formula, functional, remark, electronic dielectric constant, static dielectric constant
amorphous As31Ge26Ga12Se31, r²SCAN+rVV10, a learned potential made the glass, 11.0, 15.3
amorphous Hf50Lu38Al12 oxynitride with 50% N, r²SCAN+rVV10, a learned potential made the glass, 5.46, 21.6
"amorphous ZnO–Ga2O3–In2O3–Al2O3 (49.6 mol% ZnO, 22.6 mol% Ga2O3, 17.3 mol% In2O3, 10.5 mol% Al2O3)", r²SCAN+rVV10, a learned potential made the glass, 3.76, 12.2
amorphous Ge10Sb11Se79 (at.%), r²SCAN+rVV10, a learned potential made the glass, 7.74, 12.7
amorphous In75Sn15Ga10 oxide, r²SCAN+rVV10, a learned potential made the glass, 4.43, 16.6
amorphous Si0.56Al0.24B0.2O0.73N0.7, r²SCAN+rVV10, a learned potential made the glass, 3.09, 6.92
amorphous Sn14Ge17Se69 (at.%), r²SCAN+rVV10, a learned potential made the glass, 7.29, 12.4
"amorphous SnO2–Ga2O3 (79.5 mol% SnO2, 20.5 mol% Ga2O3)", r²SCAN+rVV10, a learned potential made the glass, 4.09, 13.5
"amorphous ZrO2–HfO2–TiO2–La2O3 (40.8 mol% ZrO2, 36.6 mol% HfO2, 17.8 mol% TiO2, 4.7 mol% La2O3)", r²SCAN+rVV10, a learned potential made the glass, 4.63, 23.6